crystal & symmetry & system & method & volume [Å^3/atom] \\
\hline
Y$_{9}$Mg$_{4}$Co & P6$_{3}$/mmc, hexagonal & - & r2SCAN meta-GGA & 28.3 \\
ordered Zr$_{0.6}$Ti$_{0.4}$N & I4/mmm, tetragonal & - & r2SCAN+D3(BJ)-ATM & 11.1 \\
Nb$_{2}$Ni & I4/mcm, tetragonal & - & r2SCAN meta-GGA & 15.6 \\
Li$_{3}$GaSiO$_{5}$ & Pna2$_{1}$, orthorhombic & - & r2SCAN meta-GGA & 10.1 \\
SnGe3 & P-4m2 & - & DFT-LDA & 25.6 \\
WTiMo2Te8 & Imm2 & +1.2% uniaxial deformation along [010] & r2SCAN+rVV10 & 26.4 \\
Tl$_{2}$Cu$_{2}$SnTe$_{4}$ & Ibam, orthorhombic & - & r2SCAN+rVV10 & 29.8 \\
Cd$_{2}$Hg$_{2}$STe$_{3}$ & P3m1, trigonal & +0.5% isotropic strain within the (0001) plane & SevenNet-0 (machine-learned potential) & 34.4 \\
K$_{3}$Na$_{3}$FeCl$_{8}$ & C2/m, monoclinic & - & r2SCAN+U+rVV10 & 26.4 \\
Ti3WN4 & Pm-3m & - & r2SCAN meta-GGA & 9.6 \\
Pd$_{3}$Mg & I4/mmm, tetragonal & - & DFT (PBEsol) & 15.0 \\
Cs$_{5}$Au$_{5}$HgBi$_{4}$ & C2/m, monoclinic & - & r2SCAN meta-GGA & 41.8 \\